Computed values

Within r2SCAN+U, Cr$_2$PaTiO$_8$ (chromium protactinium titanium oxide) in No. 119 is found to have a net spin moment μ$_S$ from a spin-orbit calculation of 5.00 μB per formula unit.
ScNi8Au3 in R3m was studied in r2SCAN, where its net spin moment μ$_S$ from a spin-orbit calculation equals 3.48 μB per formula unit.
Within r2SCAN, intermetallic Y$_{12}$Ru$_6$Sn in No. 204 is found to have a net spin moment μ$_S$ from a spin-orbit calculation of 2.10 μB per formula unit.
Ba3GaSn2O9 in P-3m1 was studied in r2SCAN, where its net spin moment μ$_S$ from a spin-orbit calculation equals 1.00 μB per formula unit.
intermetallic Ce$_5$AgSn$_3$ in No. 193 was studied in r2SCAN, where its net spin moment μ$_S$ from a spin-orbit calculation equals 6.95 μB per formula unit.
Within r2SCAN, V$_4$GeC$_2$Sb in No. 187 is found to have a net spin moment μ$_S$ from a spin-orbit calculation of 1.05 μB per formula unit.
Within r2SCAN, intermetallic La$_4$PtGa in No. 11 is found to have a net spin moment μ$_S$ from a spin-orbit calculation of 0.48 μB per formula unit.
Within r2SCAN, Sr$_8$CaCu$_4$Re$_3$O$_{24}$ in No. 221 is found to have a net spin moment μ$_S$ from a spin-orbit calculation of 1.00 μB per formula unit.
intermetallic CaHf$_2$Ni$_9$ in No. 166 was studied in r2SCAN, where its net spin moment μ$_S$ from a spin-orbit calculation equals 1.38 μB per formula unit.
intermetallic LaIr$_2$Ga$_9$ in No. 191 was studied in r2SCAN, where its net spin moment μ$_S$ from a spin-orbit calculation equals 0.25 μB per formula unit.
RbYbInTe$_3$ (rubidium ytterbium indium telluride) in No. 63 was studied in r2SCAN+rVV10, where its net spin moment μ$_S$ from a spin-orbit calculation equals 0.09 μB per formula unit.